Formula	Space group	Method	Energy above the hull (EAH) [meV per atom]	E_coh per atom [eV per atom]	DOS at the Fermi level [per eV per atom]	Unrenormalised electronic heat capacity coefficient [mJ/(mol K²)]	Mass per unit volume [g/cc]
orthorhombic Fe3CoP2 (iron cobalt phosphide)	Pmc2_1	r2SCAN	75	4.55	0.18	2.58	7.30
tetragonal intermetallic Fe2MnGa	P4/mmm	r2SCAN	30	3.96	0.57	5.36	7.78